## Ba3GaN3 (P63/m), at 300 K
r2SCAN results
median mean free path of heat carriers: 22 nm
median group velocity v_g of the heat carriers: 1.9 km/s
thermal-conductivity-weighted median phonon lifetime: 13 ps

## C4H12N2O8SeU (C2/m, No. 12)
HSE06 results
theoretical band gap E_g: 4.40 eV

## Na3DyCl6 (P2_1/c, No. 14)
r²SCAN+rVV10 results
√⟨u²⟩ per Cartesian component for Na at 0 K: 0.081 Å
√⟨u²⟩ per Cartesian component for Dy at 0 K: 0.040 Å
√⟨u²⟩ per Cartesian component for Cl at 0 K: 0.067 Å

## BaSr2Te3 (P-3m1)
r²SCAN+rVV10 results
ΔE_hull: 6 meV/atom
E_coh per atom: 4.33 eV/atom
D_calc: 4.93 g cm⁻³
energy of formation including the spin-orbit interaction: -2.051 eV/atom

## NbNiPt2 (Pmmn, No. 59)
r2SCAN results
C11: 418 GPa
C12: 153 GPa
C13: 205 GPa
C22: 469 GPa
C23: 162 GPa
C33: 402 GPa

## Cu12MgAl3S16 (I-43m, No. 217)
r2SCAN results
D_calc: 3.97 g cm⁻³
energy relative to competing phases: 30 meV/atom
E_coh per atom: 3.94 eV/atom
Fermi-level density of states: 0.75 per eV per atom

## BaFeF6 (R-3m, No. 166)
r²SCAN+U results
log-log slope of magnetic moment versus volume: 0.07
incompressibility K: 58.3 GPa

## SrNi2AsP (I4mm, No. 107)
r2SCAN results
number of electrons in occupied 3p states per P atom: 4.1
centroid of the occupied P 3p PDOS (E_F = 0): -4.17 eV

## Mn3Ga2Al2 (I4/mmm, No. 139)
r2SCAN results
largest atom-resolved magnetic moment: 3.23 Bohr magnetons
volume magnetization μ_0M: 0.40 T
absolute value of the spin polarization at E_F: 13 %
energy of the lowest non-ferromagnetic order relative to the ferromagnetic state: -35 meV per magnetic atom

## RhAs2O6 (C2/m, No. 12)
r2SCAN results
Curie–Weiss temperature: -29 K

## TlBa3RhO6 (R-3c, No. 167)
r2SCAN results
ΔE_hull: 0.0 meV/atom
E_coh per atom: 4.89 eV/atom
D_calc: 7.60 g cm⁻³
energy of formation including the spin-orbit interaction: -2.097 eV/atom

## Na3ReCl7 (Cm, No. 8)
r²SCAN+rVV10 results
number of electrons in occupied 5d states per Re atom: 4.9
normalized first moment of the occupied Re 5d projected density of states about the VBM: -2.95 eV
number of electrons in occupied 3p states per Cl atom: 5.5
normalized first moment of the occupied Cl 3p projected density of states about the VBM: -2.45 eV

## NiCr5S8 (P2/m, No. 10), at 600 K
r2SCAN results
percentage ratio of third-order to harmonic forces under classical thermal sampling: 23
percent of heat-carrying phonon scattering due to four-phonon processes: 10
percent of lattice heat conduction due to interband phonon tunneling: 12

## strontium metaborate (SrB2O4) (Pbca, No. 61)
r2SCAN results
formation energy from the elements: -2.92 eV/atom

## Ba3In2Si4 (C2/m)
r2SCAN results
formation energy from the elements: -0.42 eV/atom

## ordered Mg0.8Cd0.2Se (R3m, No. 160), (11-23) slab
r2SCAN results
remark: may be polar
surface energy: 0.61 J/m^2

## Nb2Ni2Pd (P4/mbm, No. 127)
r2SCAN results
mean Bader charge on niobium atoms: 1.30 e
mean Bader charge on nickel atoms: -0.89 e
mean Bader charge on palladium atoms: -0.82 e

## Ta5N6 (P6_3/mcm, No. 193), along: 1 0 0
r2SCAN results
ideal tensile strength σ_ideal: 44.5 GPa
strain at ultimate tensile strength (UTS): 16 %

## C5H7AgO2 (P21/c)
r²SCAN+rVV10 results
effective mass of electrons in the layer plane: 2.8 m₀
electron effective mass m_n* (density of states): 6.7 m₀
electron effective density of states (Nc) at 300 K: 4.3e+20 cm^-3
energy of the next conduction band above the lowest one: 0.00 eV
m_h*: 3.6 m₀
hole effective mass parallel to the layers: 2.4 m₀

## K2Na4BiSb (P-6m2, No. 187)
r²SCAN shifted to the HSE06 gap + spin-orbit coupling results
RI at 589 nm (polarization ⊥ c): 3.07
index of refraction for c-polarized light (589 nm): 3.60

## Ca2Pt3Sn5 (Pnma)
r2SCAN results
K_0: 92 GPa

## La5AuAl19 (I4mm, No. 107)
r2SCAN results
ρλ product along the least favorable axis: 29.3 ×10⁻¹⁶ Ω m²

## In3Ga12Sn (P4/mmm, No. 123)
r2SCAN results
spectral width of the indefinite-permittivity range: 0.00 eV
mean imaginary dielectric constant ε₂ due to interband transitions at wavelengths of 800 to 2500 nm: 84

## Cs4Au7Sn2 (R-3m, No. 166)
r2SCAN results
imaginary dielectric function ε_2 (interband only) at 3 eV: 8.4
imaginary dielectric function ε_2 (interband only) at 5 eV: 4.3